Computed values

## Cs$_{6}$Si$_{43}$H$_{6}$ (R32), wavelength: 193
HSE06 with independent particles results
HSE06 absorption coefficient at 193 nm: 175.19 per μm
HSE06 high-frequency dielectric constant in the independent-particle approximation: 11.27